[r2SCAN meta-GGA] K3La3PtO8 in R-3m: r2SCAN gap without the coupling = 1.87 eV